Computed values

Formula & Symmetry & Method & Total magnetization [μB per formula unit] \\
\hline
Cd₅Te₄Se & P3m1, #156 & HSE06+D3 & 0.00 \\